DFT results

When LaCoGeN (P4/nmm, tetragonal) is calculated with r2SCAN+DMFT at 600 K with a fixed double counting, the magnetic ions' share of the states at the poorer edge of the gap by DMFT, taken as 0 if there is no gap or a wide band sets it is 0.00 %. We ran r2SCAN meta-GGA on Na4Ga3Ti3O12Cl (P-43n, cubic) and found that its density is 2.79 g/cm³, its energy above competing phases is 40 meV/atom and its cohesive energy is 5.24 eV/atom. We ran r2SCAN+SOC on holes in CaHBr (P4/nmm) and found that its highest power factor over relaxation time (with a coefficient of at least 100 microvolt per K, 300 K) is 5.9 ×10¹⁰ W/(m K² s). We ran r2SCAN meta-GGA on Ba2AgGa7 (P-4m2, tetragonal) and found that its interband ε2 (0.5 eV) is 63, its interband ε2 (0.75 eV) is 42, its interband ε2 (1 eV) is 27, its interband ε2 (1.25 eV) is 22, its interband ε2 (1.5 eV) is 22 and its interband ε2 (2 eV) is 26. We ran r2SCAN meta-GGA on LaYRuPd (F-43m, cubic) and found that its interband ε2 (0.5 eV) is 71, its interband ε2 (0.75 eV) is 52, its interband ε2 (1 eV) is 48, its interband ε2 (1.25 eV) is 31, its interband ε2 (1.5 eV) is 25 and its interband ε2 (2 eV) is 17. When Ba4NTe2 (I4/mmm, tetragonal) is calculated with r2SCAN+rVV10, the mean Bader charge (Ba) is 1.24 e, the mean Bader charge (N) is -1.87 e and the mean Bader charge (Te) is -1.55 e. We ran r2SCAN meta-GGA on TlPtF6 (R-3, rhombohedral) and found that its bulk over shear modulus is 2.02, its longitudinal sound speed is 2.18 km/s, its transverse sound speed is 1.19 km/s, its mean sound speed is 1.33 km/s, its Debye temperature is 157 K and its minimum lattice thermal conductivity is 0.40 W/(m K). We ran r2SCAN meta-GGA on La4Ni3Sn8 (Pmm2) and found that its elastic constant (C11) is 116 GPa, its elastic constant (C12) is 39.2 GPa, its elastic constant (C13) is 55.4 GPa, its elastic constant (C22) is 140 GPa, its elastic constant (C23) is 54.9 GPa and its elastic constant (C33) is 101 GPa. We ran r2SCAN+rVV10 on Ni6SiTe2 (I4mm, tetragonal) (remark: the magnetic order is undecided) and found that its net magnetic moment is 0.0 μB/atom. We ran r2SCAN meta-GGA on KSc2NbO6 (C2/m) (on the lattice of KY2NbO6) and found that its mean distance to the nearest neighbour is 2.061 Å and its mean distance from the Sc site to its first shell of neighbours is 2.348 Å. When Ti3Cu4In2 (P-3m1) is calculated with r2SCAN meta-GGA, the unscreened plasma energy of free electrons is 2.71 eV, the least unscreened plasma energy over polarisations is 2.66 eV, the lowest plasmon is 14.25 eV, the sunlight absorbed by an opaque piece is 48 %, the daylight through a 10 nm film is 25 % and the width of hyperbolic range is 0.00 eV. We ran MS0 on SrAuCuSi2 (I-4m2, tetragonal) (uniaxial ε_[001] = +1.6%, ε⊥ = 0) and found that its density of states within about 0.2 eV of the Fermi level is 0.298 states/eV per atom, its energy relative to the unstrained cell is 2.084 meV/atom and its uniaxial stress, positive in tension is 2.812 GPa.